CPdV2 (P6_3/mmc, no. 194) was studied in DFT (r2SCAN), where its interband ε2 (0.5 eV) equals 66, its interband ε2 (0.75 eV) equals 59, its interband ε2 (1 eV) equals 41, its interband ε2 (1.25 eV) equals 35, its interband ε2 (1.5 eV) equals 35 and its interband ε2 (2 eV) equals 28. the (10-10) FeGeHf surface (P-62m, no. 189) (Hf termination above Ge) was studied in DFT (r2SCAN), where its moment within spheres of topmost atoms (Fe) equals 2.90 μB. FeMn2NNi (P4/mmm, no. 123) was studied in DFT (r2SCAN), where its log moment slope with log volume equals 0.48 and its hydrostatic bulk modulus equals 169 GPa. Within r2SCAN+U, BaFe2(SeO3)4 (P2/c) is found to have a field gradient Vzz (Ba) of -5.26 ×10²¹ V/m², a field gradient's asymmetry (Ba) of 0.03, a quadrupole coupling size (Ba) of 30.0 MHz and a highest NQR line (Ba) of 15.0 MHz.